DFT results

- ScSnSe3 (R-3): r2SCAN+rVV10 cell volume (hexagonal axes, Z = 6) 820.5 Å³
- BaIn2 (P4/nmm, no. 129): PET-OMAD-S (machine-learned potential) cell volume 199.0 Å³, number of formula units Z 2
- Cd2Zn4(NH2)3F9 (P21, no. 4): HSE06 cell volume 611.0 Å³, number of atoms in the cell 48
- InGaMgO4 (R3m, no. 160): PBEsol cell volume (hexagonal axes) 244.4 Å³, number of formula units Z 3